crystal; space group; case; method; result
Ba2TaO4; I4/mmm; -; r2SCAN; density of states within about 0.2 eV of the Fermi energy 0.299 states/eV per atom
CoAg2AuIn2; P-4m2; -; LDA; density of states within about 0.2 eV of the Fermi energy 0.416 states/eV per atom
BaRuTe; P-6m2; -; N12; "density of states within about 0.2 eV of the Fermi energy 1.148 states/eV per atom; directionally averaged bare plasma frequency 4.302 eV; in-plane Drude plasma frequency 5.229 eV; Drude plasma energy ħω_p along the c axis 0.922 eV; ⟨ρλ⟩ (orientational average) 12.10 10⁻¹⁶ Ω m²; resistivity–mean free path product in the basal plane 8.233 10⁻¹⁶ Ω m²"
La3Ni2Au; P4/mmm; with the lattice vectors of Y3Ni2Au; BEEF-vdW; density of states within about 0.2 eV of the Fermi energy 1.027 states/eV per atom
Pt6MgAl; Fm-3m; -; PBEsol; density of states within about 0.2 eV of the Fermi energy 0.692 states/eV per atom
HfSnSe2Te2; C2/m; (100) surface, 12.4 Å film; PBEsol; density of states within about 0.2 eV of the Fermi energy 0.392 states/eV per atom
RuPd2NiSi4; Pm; +1% [010] uniaxial strain; HSE06; density of states within about 0.2 eV of the Fermi energy 0.146 states/eV per atom
Ba2In; I4/mcm; -; PBEsol; "density of states within about 0.2 eV of the Fermi energy 1.059 states/eV per atom; G_VRH 8.72 GPa; Young's modulus E in the Hill approximation 22.52 GPa; elastic modulus C11 27.69 GPa; elastic modulus C12 16.53 GPa; elastic modulus C13 9.90 GPa"
MgTa4InC2; P-6m2; on the lattice of MgZr4InC2; r2SCAN; density of states within about 0.2 eV of the Fermi energy 0.433 states/eV per atom
BaMgAg2Si; I-4m2; with the lattice vectors of BaMgAg2Al; SCAN; density of states within about 0.2 eV of the Fermi energy 0.434 states/eV per atom
Ta4AlW5; P4/mmm; biaxially strained by -1.2% in the (100) plane; PBEsol; "density of states within about 0.2 eV of the Fermi energy 0.690 states/eV per atom; strain energy 5.529 meV per atom; ⟨σ∥⟩ (tension positive) -4.786 GPa"
YNiGa2; R-3m; -; r²SCAN+rVV10; "density of states within about 0.2 eV of the Fermi energy 0.529 states/eV per atom; mean Fermi speed 4.680 10⁵ m/s; directionally averaged bare plasma frequency 4.675 eV; in-plane Drude plasma frequency 5.354 eV; Drude plasma energy ħω_p along the c axis 2.867 eV; ⟨ρλ⟩ (orientational average) 13.56 10⁻¹⁶ Ω m²"